Calculated properties

HfTiO4 (P-1); r2SCAN; fixed-lattice dE_VBM/dT at 300 K 0.32 meV/K; zero-point renormalization of the valence band maximum at fixed lattice parameters 288 meV; phonon-induced shift of the valence band top at T = 300 K in a fixed cell 338 meV
3C-SiC; r2SCAN; temperature coefficient of the conduction band edge at 300 K (fixed lattice) -0.06 meV/K; zero-point shift ΔE_CBM excluding lattice expansion -67 meV; CB edge energy shift ΔE_c at 300 K excluding lattice expansion -76 meV
SrAl₂S₄ (Cccm); r2SCAN; temperature coefficient of the conduction band edge at 300 K (fixed lattice) -0.25 meV/K; zero-point shift ΔE_CBM excluding lattice expansion -83 meV; CB edge energy shift ΔE_c at 300 K excluding lattice expansion -130 meV